{"formula": "tetragonal Y4RhIr3", "sg": "P4/mmm", "xc": "r2SCAN meta-GGA", "width of the photon-energy range with hyperbolic dispersion [eV]": 0.00, "average interband ε₂ between 800 and 2500 nm": 51}